Calculated properties

Task: estimate the r2SCAN result for In1 Li1 Po2 in P-4m2.
Answer: formation energy from the elements -0.6 eV atom⁻¹

Q: What does OFR2 give for Ag5 Pt2 in C2/m (remark: doubtful: it includes the strain energy of another functional's geometry)?
A: The formation energy from the elements is 0.0 eV atom⁻¹.